According to DFT-r2SCAN, MoNiGa [#74] has an E_above_hull of 45 meV per atom, a cohesive energy per atom of 4.62 eV per atom, a DOS(E_F) of 0.55 per eV per atom, an unrenormalized Sommerfeld coefficient γ_0 of 3.87 mJ/(mol K²) and a ρ of 9.59 g/cc. According to r2SCAN+rVV10, Ba2GeSe4 [#11] has an isochoric molar heat capacity at 50 K of 86.1 J/(mol K), an isochoric molar heat capacity at 100 K of 133.0 J/(mol K), an isochoric molar heat capacity at 200 K of 160.3 J/(mol K), an isochoric molar heat capacity at 298 K of 168.0 J/(mol K), an isochoric molar heat capacity at 600 K of 172.9 J/(mol K) and an isochoric molar heat capacity at 1000 K of 174.3 J/(mol K). According to DFT-r2SCAN, LaPd2Si [#62] has an E_above_hull of 17 meV per atom, a cohesive energy per atom of 5.14 eV per atom, a DOS(E_F) of 0.39 per eV per atom, an unrenormalized Sommerfeld coefficient γ_0 of 3.72 mJ/(mol K²) and a ρ of 8.21 g/cc. According to DFT-r2SCAN, LaCu3Pd4O12 [Im-3] has an E_above_hull of 3 meV per atom, a cohesive energy per atom of 4.31 eV per atom, a DOS(E_F) of 0.26 per eV per atom, an unrenormalized Sommerfeld coefficient γ_0 of 12.2 mJ/(mol K²) and a ρ of 7.35 g/cc. According to r2SCAN+rVV10, HgZnSe2 [#115] has an isochoric molar heat capacity at 50 K of 43.2 J/(mol K), an isochoric molar heat capacity at 100 K of 73.2 J/(mol K), an isochoric molar heat capacity at 200 K of 91.6 J/(mol K), an isochoric molar heat capacity at 298 K of 96.0 J/(mol K), an isochoric molar heat capacity at 600 K of 98.8 J/(mol K) and an isochoric molar heat capacity at 1000 K of 99.6 J/(mol K). According to PBEsol+DMFT, SrMn2C2 [#139] has an electronic specific-heat coefficient γ of 26.070 mJ/(mol K²). According to r2SCAN+rVV10, Pu3Cl7F [#8] has an E_above_hull of 165 meV per atom, a cohesive energy per atom of 4.48 eV per atom, a DOS(E_F) of 0.71 per eV per atom, an unrenormalized Sommerfeld coefficient γ_0 of 18.5 mJ/(mol K²), a ρ of 5.16 g/cc and an energy of formation including the spin-orbit interaction of -2.501 eV per atom. At the DFT-r2SCAN level, Ba10Ta10O21N9 [Pmmm] shows an E_above_hull of 52 meV per atom, a cohesive energy per atom of 6.72 eV per atom, a DOS(E_F) of 0.07 per eV per atom, an unrenormalized Sommerfeld coefficient γ_0 of 8.0 mJ/(mol K²), a ρ of 8.77 g/cc and an energy of formation including the spin-orbit interaction of -2.661 eV per atom. Experimentally, TiB2 (P6/mmm) has a Sommerfeld coefficient of 1.08 mJ/(mol K²). According to PBEsol+DMFT, AlB2-type TiB2 [P6/mmm] has an electronic specific-heat coefficient γ of 1.107 mJ/(mol K²). At the PBEsol+DMFT level, CoNi2Ga [#123] shows an electronic specific-heat coefficient γ of 45.84 mJ/(mol K²). At the PBEsol+DMFT level, Ru2ZnGa [#139] (on the lattice of Fe2ZnGa) shows an electronic specific-heat coefficient γ of 11.820 mJ/(mol K²). According to DFT-r2SCAN, Cd2Ru2O7 [#227] has a S_vib(50 K) of 19 J/(mol K), a S_vib(100 K) of 66 J/(mol K), a S_vib(200 K) of 162 J/(mol K), a S_vib(298 K) of 241 J/(mol K), a S_vib(600 K) of 408 J/(mol K) and a S_vib(1000 K) of 542 J/(mol K). According to DFT-r2SCAN, Mo2CoIr [#25] has an E_above_hull of 95 meV per atom, a cohesive energy per atom of 5.85 eV per atom, a DOS(E_F) of 0.78 per eV per atom, an unrenormalized Sommerfeld coefficient γ_0 of 7.40 mJ/(mol K²), a ρ of 13.1 g/cc and an energy of formation including the spin-orbit interaction of -0.077 eV per atom. According to DFT-r2SCAN, CaMg2Cu4 [#140] has an E_above_hull of 51 meV per atom, a cohesive energy per atom of 3.09 eV per atom, a DOS(E_F) of 0.41 per eV per atom, an unrenormalized Sommerfeld coefficient γ_0 of 6.79 mJ/(mol K²) and a ρ of 4.72 g/cc. At the r2SCAN+U+rVV10, quasi-harmonic to first order, at constant pressure, with the electrons' part, if any level, CuMn3Br8 [C2/m] shows a r2SCAN+U isobaric heat capacity at 300 K of 295 J/(mol K). According to DFT-r2SCAN, Zr6Fe2Au [Immm] has an E_above_hull of 122 meV per atom, a cohesive energy per atom of 5.32 eV per atom, a DOS(E_F) of 0.81 per eV per atom, an unrenormalized Sommerfeld coefficient γ_0 of 17.19 mJ/(mol K²), a ρ of 7.95 g/cc and an energy of formation including the spin-orbit interaction of -0.124 eV per atom.